{"formula": "NaSrAlH6", "sg": "F-43m, #216", "xc": "r2SCAN", "unit cell volume [Å³]": 403.8, "number of formula units Z": 4, "volume per atom [Å³]": 11.22}
{"formula": "Ag2S", "sg": "Cmcm, #63", "xc": "r2SCAN+D4", "cell volume (Z = 4) [Å³]": 234.8, "volume per atom [Å³]": 19.57}
{"formula": "Al3In", "sg": "I4/mmm, #139", "xc": "PET-OMat-S (machine-learned potential)", "volume of the unit cell [Å³]": 154.5, "number of formula units Z": 2}
{"formula": "ZrRhBi", "sg": "F-43m, #216", "xc": "PBEsol", "unit cell volume (Z = 4) [Å³]": 257.4}
{"formula": "MnP4O12", "sg": "Pbcn, #60", "xc": "r2SCAN+U", "unit cell volume (68 atoms) [Å³]": 906.4}
{"formula": "Cs4Zn3As2S2", "sg": "Cccm", "xc": "HSE06+D3", "conventional cell volume [Å³]": 1248, "number of formula units Z": 4}
{"formula": "Mn7InN2", "sg": "P4/mmm, #123", "xc": "PBEsol", "remark": "doubtful", "conventional cell volume (Z = 1) [Å³]": 107.5, "volume per atom [Å³]": 10.75}
{"formula": "B-Ta2O5", "xc": "r2SCAN", "volume of the unit cell [Å³]": 335.4, "number of formula units Z": 4, "volume per atom [Å³]": 11.98}
{"formula": "Sc5Re2O12", "sg": "C2/m, #12", "xc": "PBE0", "unit-cell volume [Å³]": 429.4, "number of atoms in the cell": 38}
{"formula": "CdHg4Te5", "sg": "I-4, #82", "xc": "r2SCAN", "unit cell volume [Å³]": 710.3, "number of formula units Z": 2}
{"formula": "LaTiN2", "sg": "P4/mmm", "xc": "vdW-DF-C09", "volume of the unit cell [Å³]": 56.95, "number of formula units Z": 1}
{"formula": "Cu2ZnFe2Al2Te8", "sg": "Cmm2, #35", "xc": "r2SCAN+rVV10", "volume of the unit cell (30 atoms) [Å³]": 839.7, "volume per atom [Å³]": 27.99}